With DFT-HSE06, we obtain for AgBO2 (silver metaborate) [Cc] a calculated electronic band gap of 2.77 eV.

Calculations on Ba4NiO6 [R-3c] with r2SCAN+U yield a calculated electronic band gap of 1.38 eV.

Calculations on CsLi7(P2O7)2 [P-1] with DFT-HSE06 yield a calculated electronic band gap of 7.27 eV.

With vdW-DF-C09, we obtain for MgSc2SnO6 [R3] a calculated electronic band gap of 3.79 eV.

As measured, unstrained IrO2 (rutile, P42/mnm) has a band gap of 0 eV (metallic, no gap). With HSEsol+SOC, we obtain for IrO2 [P42/mnm] (+3% uniaxial strain along [001], other dimensions held) a calculated electronic band gap of 0.00 eV.

Calculations on ordered NiIn0.5Al0.5 [P4/mmm] with DFT-r2SCAN yield a calculated electronic band gap of 0.00 eV.

Calculations on Pd6InO8 [Fm-3m] with DFT-r2SCAN yield a calculated electronic band gap of 0.00 eV.

With r2SCAN0, we obtain for Rb6Er8O12(O2)3 [P-1] (remark: 4f levels left out) a calculated electronic band gap of 4.31 eV.

Experiment gives Sb2S3 (antimonite, Pnma) a band gap of 1.7 eV. With DFT-HSE06, we obtain for Sb2S3 (antimony sulfide) [C2/m] a calculated electronic band gap of 1.61 eV.

Calculations on LiCuGa2Se4 [I-42m] (on the lattice of LiCuAl2Se4) with DFT-HSE06 yield a calculated electronic band gap of 1.65 eV.

With HSEsol, we obtain for K2Ag2ThS4 [C2/m] a calculated electronic band gap of 2.31 eV.

With DFT-HSE06, we obtain for orthorhombic perovskite TbRhO3 (remark: 4f levels left out) a calculated electronic band gap of 2.58 eV.

With r2SCAN+rVV10, we obtain for Ca(NH3)(H5BN)2 [P21/c] a calculated electronic band gap of 5.01 eV.

Calculations on Bi4As2S3 [P-3m1] with DFT-HSE06 yield a calculated electronic band gap of 0.91 eV.

Calculations on K6Au2Se3S [R3] with r2SCAN+D3(BJ)-ATM yield a calculated electronic band gap of 2.60 eV.

Calculations on BaGdCl5 [C2/c] with DFT-r2SCAN yield a calculated electronic band gap of 3.33 eV.